DFT results

silver boride AgB in P-3m1, No. 164 by SevenNet-l3i5 (machine-learned potential) → conventional cell volume (4 atoms) 50.34 Å³
copper oxide Cu2O in Pn-3m, No. 224 by PET-OMAD-S (machine-learned potential) → conventional cell volume 75.39 Å³, number of atoms in the cell 6
In4NP2Sb in P-4m2, No. 115 by TPSS → conventional cell volume 201.5 Å³, number of formula units Z 1
Ca2Ti2O5Br2 in I4/mmm, No. 139 by r2SCAN+rVV10 → conventional cell volume 367.4 Å³, number of formula units Z 2
Zr2AsTe2 in R-3m, No. 166 by rev-vdW-DF2 → conventional cell volume (hexagonal axes, Z = 3) 385.9 Å³, volume per atom 25.73 Å³
Zr2TiHfN4 in P3m1 by HISS → conventional cell volume 88.93 Å³, number of formula units Z 1
TaSiC2 in P3m1, No. 156 by PET-OMat-S (machine-learned potential) → conventional cell volume 148.5 Å³, number of formula units Z 3
zirconium titanium germanide Zr2TiGe in Cmcm, No. 63 by GGA-PBEsol → conventional cell volume 294.2 Å³, number of formula units Z 4, volume per atom 18.39 Å³
strontium magnesium palladium germanide SrMgPdGe2 in I-4m2, No. 119 by PET-MAD-S 1.6 (machine-learned potential) → conventional cell volume (10 atoms) 208.7 Å³
GdWO3N in Cc, No. 9 by r2SCAN+rVV10 → conventional cell volume (Z = 4) 306.2 Å³, volume per atom 12.76 Å³
NiCo3GeSi3 in R3 by r²SCAN → conventional cell volume (hexagonal axes) 264.2 Å³, number of formula units Z 3, volume per atom 11.01 Å³
barium gold antimonide Ba2AuSb in P4/mmm, No. 123 by r²SCAN → conventional cell volume 141.7 Å³, number of atoms in the cell 4